DFT-r2SCAN predicts that tetragonal PtTl2 [I4/mcm, #140] has an elastic tensor component C11 of 101 GPa, an elastic tensor component C12 of 62.0 GPa, an elastic tensor component C13 of 51.9 GPa, an elastic tensor component C33 of 144 GPa, an elastic tensor component C44 of 16.2 GPa and an elastic tensor component C66 of 25.8 GPa.